triclinic MnAl₂SeS₃ (space group P1, No. 1), for T = 600 K / r2SCAN / size of cubic forces relative to harmonic forces in per cent for classical thermal motion 26 / four-phonon percentage of the total scattering rate of heat-carrying phonons 14 / tunnelling contribution as a percentage of thermal conductivity 3
La4BCl4 (space group C2/m) / r2SCAN+rVV10 / calculated band gap 0.00 eV
trigonal Ba₃BiFe₂O₈ (space group P3̄m1, No. 164) / r2SCAN+U / maximum local spin magnetic moment μ_spin within a sphere 3.54 μB
47.4HfO₂·37SiO₂·15.6Al₂O₃ glass / r2SCAN+rVV10 (remark: a learned potential made the glass) / ρ 5.420 g/cm^3 / modulus of elasticity in tension 110.316 GPa / mean cation coordination number 4.995 / avg. bond length 1.907 angstrom / formation energy relative to the pure elements -3.312 eV atom⁻¹
half-Heusler ScPdSb, (110)-oriented surface, ScPdSb termination above ScPdSb / r2SCAN / average surface stress (fxx + fyy)/2 (positive in tension) 1.1 N/m
AlAs(110) [F4̄3m]/RbAgO(100) [I4/mmm] interface / r2SCAN+rVV10 with HSE06 band edges / barrier height for holes going from AlAs to RbAgO 0.94 eV / barrier height for electrons going from RbAgO to AlAs 0.04 eV
α-ThSi2-type LaSi2 (space group I41/amd) / vdW-DF3-opt2 / formation energy per atom -0.68 eV atom⁻¹ [measured: formation enthalpy -44.4 kcal/mol (298 K)]
ThNi₂(0001) [P6/mmm] on SrMg₂N₂(0001) [P3̄m1] / r2SCAN+rVV10 with HSE06 band edges (remark: this method failed a lab check: a barrier's change between two metals on one substrate) / electron Schottky barrier 1.30 eV / hole Schottky barrier 1.64 eV
8H-SiC / r2SCAN (remark: signs depend on the cell's orientation) / electronic contribution to the Pockels coefficient r33 -1.00 pm/V / electronic contribution to the Pockels coefficient r13 0.53 pm/V / electronic contribution to the Pockels coefficient r51 0.52 pm/V
V6W3Mo (space group P21/m), no spin / r2SCAN / shear modulus of elasticity 41.1 GPa / modulus of elasticity in tension 117 GPa
tetragonal Hf₃Pd (space group P4/mmm, No. 123) / r2SCAN / Hf 5d contribution to N(EF) in states per eV per Hf atom 0.88 / Pd 4d contribution to N(EF) in states per eV per Pd atom 0.28
rhombohedral Ba₉As₄S₁₅ (space group R3m, No. 160) / r2SCAN+rVV10 / shear modulus of elasticity 16.8 GPa / modulus of elasticity in tension 43.6 GPa / Poisson's coefficient ν 0.30 / mass density 4.05 g/cm^3 / bulk modulus 35.8 GPa / AU 0.38
orthorhombic Mg₃ZnO₄ (space group Pmmm, No. 47) / HSE06 / high-frequency dielectric constant ε∞ 3.29 / real part of the refractive index 1.81 / birefringence magnitude 0.017 / normal-incidence reflectance below the band gap 0.084 / electronic contribution to the polarizability 7.78 Å³ per formula unit
Ag2MgSnSe4 (space group I-42m), holes / HSE06 + SOC / peak thermoelectric power factor per relaxation time at 300 K 10 ×10¹⁰ W/(m K² s) / peak thermoelectric power factor per relaxation time at 600 K 37 ×10¹⁰ W/(m K² s) / peak thermoelectric power factor per relaxation time at 900 K 61 ×10¹⁰ W/(m K² s)
Cs₂ZrCl₆(110) [Fm3̄m]/HfSe₃(001) [P2₁/m] interface / r2SCAN+rVV10 / work of separation 0.162 J m-2 / shortest film–substrate distance 3.57 angstrom / interfacial dipole energy 0.0541 eV
tetragonal Sr₂Pt₄AuSi₃ (space group P4̄m2, No. 115) / r2SCAN / L* value 77 / a* 6 / CIELAB b* 0.00 / C*ab 6
hexagonal LiSrAs (space group P6₃/mmc, No. 194) / PBEsol / formation energy per atom -1.04 eV atom⁻¹
Sc4GeTe3 (space group Cmmm), (201) surface, ending in Sc over Sc2GeTe3 / r2SCAN / surface energy γ 0.49 J m-2
monoclinic LuHfF₇ (space group P2₁, No. 4) / r2SCAN / Vzz(Lu) 10.7 ×10²¹ V/m² / quadrupole asymmetry parameter for lutetium 0.39 / magnitude of the Lu quadrupole coupling constant 905 MHz / max. NQR freq. (Lu) 191 MHz / Vzz(Hf) -5.38 ×10²¹ V/m² / quadrupole asymmetry parameter for hafnium 0.94
triclinic Tl₂SiSe₃ (space group P1̄, No. 2) / r2SCAN+rVV10 / mass density 6.53 g/cm^3 / decomposition energy ΔEd (compound minus competing phases) -7 meV per atom / E_coh 3.49 eV atom⁻¹ [measured: density 6.49 g/cm³ (triclinic, X-ray density)]
CuAl(SO4)2 (space group C2/m), electrons / r2SCAN + SOC / 900 K Seebeck coefficient when doped to 1e+18 carriers per cubic centimeter -581 uV/K / 900 K Seebeck coefficient when doped to 1e+19 carriers per cubic centimeter -384 uV/K / 900 K Seebeck coefficient when doped to 1e+20 carriers per cubic centimeter -195 uV/K / 900 K Seebeck coefficient when doped to 1e+21 carriers per cubic centimeter -55 uV/K
Ta2Se (space group P4/nmm), -1.6% uniaxial strain along [110] / MN15-L / density of states within about 0.2 eV of the Fermi energy 0.629 states/eV per atom
tetragonal Pt₆AuAl (space group P4/mmm, No. 123) / r2SCAN / plasma frequency ωp 5.69 eV / vF,rms 4.36 ×10⁵ m/s / λ × ρ0 7.27 ×10⁻¹⁶ Ω m² / plasma frequency along the direction where it is lowest 5.35 eV / ωp,max 5.85 eV / product of bulk resistivity and mean free path (ρ0λ) along the optimal axis 7.05 ×10⁻¹⁶ Ω m²
cubic ordered Mg₀.₇₅Hg₀.₂₅Se (space group P4̄3m, No. 215), Se self-interstitial / r2SCAN+rVV10 with HSE06 band edges / no. of unpaired electrons for defect charge +2 0.00 / no. of unpaired electrons for defect charge +1 1 / no. of unpaired electrons for defect charge 0 0.00
Ba6Sn2NF (space group Fm-3m), (110) surface, ending in 2 Ba over Ba2Sn2NF / r2SCAN+rVV10 / work function 2.04 eV
monoclinic Li₂BiSbTe₄ (space group P2/m, No. 10) / LDA / effective mass of electrons 0.14 mₑ
zinc-blende BP (space group F4̄3m, No. 216), interstitial H atom / r2SCAN+rVV10 (remark: may include the filling of a band) / single-atom hydrogen binding energy in the host -2.59 eV
triclinic MnInCr₂O₆ (space group P1, No. 1) / r2SCAN+U and HSE06 / highest polar longitudinal optical phonon frequency 724 cm^-1
γ-LiAlSiO₄ / r2SCAN / energy above the ground-state hull 29 meV per atom / E_coh 6.04 eV atom⁻¹ / mass density 2.60 g/cm^3 [measured: LiAlSiO4 (eucryptite, R-3): density 2.661 g/cm³ (calculated from X-ray cell)]
monoclinic KCa₂NpBr₈ (space group P2/m, No. 10) / r2SCAN+rVV10 shifted to the HSE06 gap / refractive index in the long-wavelength limit 1.72 / high-frequency dielectric constant ε∞ 2.97 / refractive index at a wavelength of 589 nm 1.75 / birefringence in the long-wavelength limit 0.029 / Δn at 589 nm 0.034 / Abbe's number 39
pyrophanite (MnTiO₃) (space group R3̄, No. 148), start: r²SCAN / spin-polarised G₀W₀@r2SCAN (with r2SCAN+U's spin-orbit coupling added) / QP gap Eg (G0W0/r2SCAN, with spin-orbit interaction) 3.33 eV / CBM spin splitting (G0W0+SOC, r²SCAN starting point) 0.00 eV / onset of unoccupied d states measured from the conduction band bottom (G0W0+SOC, r2SCAN starting point) 0.00 eV
tetragonal YMgZr₂ (space group P4mm, No. 99) / r2SCAN / saturation magnetisation μ_0M_s 0.048 T / spin polarisation P(EF) -7 %